Computed values

* ThO(CO3) (space group Amm2): HSE magnetic moment 0.00 Bohr magnetons per atom
* MoCl3 (space group Pmmn): r²SCAN+rVV10 magnetic moment 0.50 Bohr magnetons per atom
* Hg3Te2I2 (space group I212121): r²SCAN+rVV10 magnetic moment 0.00 Bohr magnetons per atom
* KSiBO4 (space group P31c): HSE magnetic moment 0.00 Bohr magnetons per atom